First-principles data

r2SCAN predicts that Ge3SiTi4 (P21/m) has a Cv(50 K) of 26.4 J/(mol K), a Cv(100 K) of 91.2 J/(mol K), a Cv(200 K) of 157.6 J/(mol K), a Cv(298 K) of 178.4 J/(mol K), a Cv(600 K) of 193.6 J/(mol K) and a Cv(1000 K) of 197.6 J/(mol K).
r2SCAN gives NaNiS4U (P21/m) an energy above hull (E_hull) of 132 meV/atom, a cohesive energy per atom of 4.45 eV per atom, a total DOS at the Fermi energy of 0.40 per eV per atom, an unenhanced Sommerfeld coefficient γ of 6.58 mJ/(mol K²), a density of 5.12 g/cm³ and a heat of formation with spin-orbit effects included of -1.168 eV per atom.
r2SCAN predicts that Hf3Zn8Zr (P3m1) has an energy above hull (E_hull) of 7 meV/atom, a cohesive energy per atom of 3.35 eV per atom, a total DOS at the Fermi energy of 0.41 per eV per atom, an unenhanced Sommerfeld coefficient γ of 11.5 mJ/(mol K²), a density of 9.80 g/cm³ and a heat of formation with spin-orbit effects included of -0.302 eV per atom.
r2SCAN+rVV10 gives Pd2TaTe3 (P21/m) an energy above hull (E_hull) of 12 meV/atom, a cohesive energy per atom of 4.55 eV per atom, a total DOS at the Fermi energy of 0.36 per eV per atom, an unenhanced Sommerfeld coefficient γ of 5.04 mJ/(mol K²), a density of 8.74 g/cm³ and a heat of formation with spin-orbit effects included of -0.419 eV per atom.
r2SCAN predicts that C15 EuPt2 has an energy above hull (E_hull) of 0.0 meV/atom, a cohesive energy per atom of 5.57 eV per atom, a total DOS at the Fermi energy of 1.00 per eV per atom, an unenhanced Sommerfeld coefficient γ of 7.08 mJ/(mol K²), a density of 15.51 g/cm³ and a heat of formation with spin-orbit effects included of -1.042 eV per atom.
r2SCAN gives Ba3O6Sb (P21/c) an energy above hull (E_hull) of 72 meV/atom, a cohesive energy per atom of 4.97 eV per atom, a total DOS at the Fermi energy of 0.34 per eV per atom, an unenhanced Sommerfeld coefficient γ of 8.0 mJ/(mol K²), a density of 5.97 g/cm³ and a heat of formation with spin-orbit effects included of -2.396 eV per atom.
r2SCAN gives AgErSn (P63mc) (remark: 4f levels left out) an energy above hull (E_hull) of 0.0 meV/atom, a total DOS at the Fermi energy of 0.12 per eV per atom, an unenhanced Sommerfeld coefficient γ of 0.87 mJ/(mol K²), a density of 9.40 g/cm³ and a heat of formation with spin-orbit effects included of -0.635 eV per atom.
r2SCAN predicts that P2Ru2Sr (I4/mmm) has an energy above hull (E_hull) of 0.0 meV/atom, a cohesive energy per atom of 5.28 eV per atom, a total DOS at the Fermi energy of 0.31 per eV per atom, an unenhanced Sommerfeld coefficient γ of 3.65 mJ/(mol K²) and a density of 6.35 g/cm³.
r2SCAN gives Al2PdPtSr (P4/nmm) an energy above hull (E_hull) of 0.0 meV/atom, a cohesive energy per atom of 4.70 eV per atom, a total DOS at the Fermi energy of 0.47 per eV per atom, an unenhanced Sommerfeld coefficient γ of 5.50 mJ/(mol K²), a density of 7.43 g/cm³ and a heat of formation with spin-orbit effects included of -0.940 eV per atom.
r2SCAN gives NaO6RhSr3 (R-3c) a S_vib at 50 K of 14 J/(mol K), a S_vib at 100 K of 64 J/(mol K), a S_vib at 200 K of 167 J/(mol K), a S_vib at 298 K of 253 J/(mol K), a S_vib at 600 K of 427 J/(mol K) and a S_vib at 1000 K of 562 J/(mol K).
r2SCAN predicts that FeSbTe (P2/m) has an energy above hull (E_hull) of 106 meV/atom, a cohesive energy per atom of 3.14 eV per atom, a total DOS at the Fermi energy of 0.33 per eV per atom, an unenhanced Sommerfeld coefficient γ of 2.37 mJ/(mol K²), a density of 7.65 g/cm³ and a heat of formation with spin-orbit effects included of 0.021 eV per atom. In the lab, FeSbTe (arsenopyrite type, P21/c) shows a density of 7.97 g/cm³ (298 K, X-ray density).
r2SCAN+rVV10 gives GaGe3Se4Y8 (R-3m) an energy above hull (E_hull) of 62 meV/atom, a cohesive energy per atom of 5.36 eV per atom, a total DOS at the Fermi energy of 0.45 per eV per atom, an unenhanced Sommerfeld coefficient γ of 17.1 mJ/(mol K²) and a density of 5.52 g/cm³.